Calculated properties

## Sr₃Sb₂O in Pbam, Mössbauer hyperfine parameters of 121Sb
r²SCAN+rVV10 results
average isomer shift relative to InSb: 0.93 mm/s

## Ni₅Nb₃Sb₅ in C2, Mössbauer hyperfine parameters of 121Sb
DFT-r2SCAN results
average isomer shift relative to InSb: 1.85 mm/s